DFT results

Compound  Symmetry  Case  Theory  Spectral weight on magnetic ions normalised to the total at the poorer edge of the DMFT energy gap, assigned 0 if there is no gap or a broad band sets it [%]
Ni3LiO4  Immm  double counting: following, kelvin: 600  PBEsol+DMFT at 600 K with no U on the anions  0.0